Calculations on Zr2Se3 (P-31c) with HSE06 yield a calculated band gap of 0.0 eV.

With HSE06, we obtain for Sn2GeSi5 (P-42m) (+1.5% uniaxial strain along [110]) a calculated band gap of 0.7 eV.

With HSE06+D3, we obtain for H6SeSBr2 (R3m) a calculated band gap of 5.5 eV.

With HSE06, we obtain for Rb2Hf3OF12 (R-3m) a calculated band gap of 8.4 eV.

With HSE06, we obtain for ZrAsN (Cmcm) a calculated band gap of 0.0 eV.

Calculations on CuCo2FeCr8S16 (R3m) with HSE06 yield a calculated band gap of 1.1 eV.

Calculations on Ni2InGa2 (P-3m1) with r2SCAN yield a calculated band gap of 0.0 eV.

With HSE06, we obtain for Cu2Ge3O8 (C2/m) (remark: not the ground state) a calculated band gap of 3.5 eV.

Calculations on zinc blende SiGe (+0.5% axial strain in the [110] direction) with HSE06 yield a calculated band gap of 1.1 eV. Experimentally, Si0.5Ge0.5 (alloy, amorphous) has an optical gap of 1.43 eV (film, hydrogenated a-Si,Ge:H, about 50 at.% Ge, magnetron sputtered, Tauc plot).

Calculations on a disordered solid solution of Sn0.104Ge0.896Se (Pnma) with HSE06 yield a calculated band gap of 1.4 eV.

Calculations on Li2PoO3 (Cmme) with HSE06 yield a calculated band gap of 3.9 eV.

With r2SCAN, we obtain for YIrCu4 (F-43m) a calculated band gap of 0.0 eV.

Calculations on Ge3SeTe2 (I4/mmm) with r2SCAN (remark: doubtful: the gap is so narrow that the bands may be crossed or inverted) yield a calculated band gap of 0.1 eV.

With HSE06, we obtain for MoICl3 (Cc) a calculated band gap of 0.2 eV.

With HISS+SOC, we obtain for a sheet of HfPt2S2Se4 (C2/m) (1 layer) a calculated band gap of 1.9 eV.

Calculations on Y4Cu6MnS10 (P-1) with r2SCAN yield a calculated band gap of 1.7 eV.

With r2SCAN, we obtain for Ti5CO2N2 (R-3m) a calculated band gap of 0.0 eV.

With HSE06, we obtain for In4P3As (Amm2) a calculated band gap of 1.1 eV.

With r²SCAN+rVV10, we obtain for Rb4Ag3Cl10 (I4/mmm) a calculated band gap of 0.0 eV.

Calculations on CoGa2S4 (I-4) with r2SCAN yield a calculated band gap of 1.6 eV.

Calculations on Ga6NP4As (P3m1) with LC-ωPBE yield a calculated band gap of 4.7 eV.

With r2SCAN, we obtain for Zn3In2Se6 (R3) (+0.75% axial strain in the [11-20] direction) a calculated band gap of 1.4 eV.

With HSE06, we obtain for CsLiUTe3 (Cmcm) a calculated band gap of 1.5 eV.

With r2SCAN, we obtain for Fe3Ir4Al8 (Pm-3m) a calculated band gap of 0.0 eV.

Calculations on Na4MoO5 (P2_1/c) with r2SCAN yield a calculated band gap of 3.2 eV.

Calculations on LiZn2GaO4 (I-42m) with GW (G₀W₀@HSE06) yield a calculated band gap of 4.4 eV.

With HSE06, we obtain for MgSbF5 (P21/c) a calculated band gap of 5.6 eV.

With BEEF-vdW, we obtain for CaIrGaAl (11-20) (R3m) (film thickness 8.5 Å) a calculated band gap of 0.0 eV.

Calculations on BiInTe (Pnma) with HSE06 yield a calculated band gap of 1.0 eV.

Calculations on BaHf2O5 (C2/m) with HSE06 yield a calculated band gap of 5.1 eV.

Calculations on Cd2Hg2S3Se (Pm) (biaxially strained by -2.25% in the (010) plane) with PBEsol0 yield a calculated band gap of 1.5 eV.

With HSE06, we obtain for CrFe3Sb4 (P-3m1) a calculated band gap of 0.0 eV.